DFT results

r2SCAN+D3(BJ) gives La₃Mg (Pm-3m, #221) a conventional cell volume of 131.7 Å³ and a number of formula units Z of 1.
DFT (r2SCAN) predicts that CsRb2IrH6 (Fm-3m) has a conventional cell volume of 698.0 Å³ and a number of formula units Z of 4.
DFT-PBE gives Mo2N (R-3m) a conventional cell volume (hexagonal axes) of 109.6 Å³ and a number of formula units Z of 3.
optPBE-vdW gives Nb₂WAl (P4/mmm, #123) a conventional cell volume of 68.51 Å³, a number of formula units Z of 1 and a volume per atom of 17.13 Å³.
DFT-PBEsol predicts that Al2SnSe (I-42d) has a conventional cell volume of 426.6 Å³ and a number of formula units Z of 4.
DFT (r2SCAN) gives HgRh₂SnSe₄ (P2/m, #10) a conventional cell volume of 169.5 Å³, a number of formula units Z of 1 and a volume per atom of 21.19 Å³.
PET-OMAD-S (machine-learned potential) predicts that VGe₂ (Fmmm, #69) has a conventional cell volume (Z = 4) of 171.3 Å³.
DFT (r2SCAN) gives V₄GaC₃ (P6₃/mmc, #194) a conventional cell volume (Z = 2) of 165.3 Å³ and a volume per atom of 10.33 Å³.
DFT (r2SCAN) gives Sc3Hf (Pmmn) a conventional cell volume (Z = 2) of 191.1 Å³.
DFT (r2SCAN) gives NdCoGe (P4/nmm, #129) a conventional cell volume (Z = 2) of 120.8 Å³.
r2SCAN+D4 predicts that wolframite-type MgWO4 (P2/c) has a conventional cell volume (Z = 2) of 130.1 Å³.
r2SCAN+U+rVV10 predicts that KVWCl6 (R3) has a conventional cell volume (hexagonal axes, 27 atoms) of 739.3 Å³.
DFT-PBE predicts that ScInAlN3 (P3m1) has a conventional cell volume of 66.36 Å³ and a number of atoms in the cell of 6.
r2SCAN+D3(BJ) gives CsLaGe₂O₆ (P4/mmm, #123) a conventional cell volume of 118.6 Å³ and a number of formula units Z of 1.
DFT (r2SCAN) predicts that AuAgSn₂ (P2₁/m, #11) has a conventional cell volume of 177.9 Å³, a number of atoms in the cell of 8 and a volume per atom of 22.23 Å³.
DFT-PBEsol gives In₅Al₃As₄Sb₄ (R3m, #160) a conventional cell volume (hexagonal axes) of 1404 Å³ and a number of formula units Z of 3.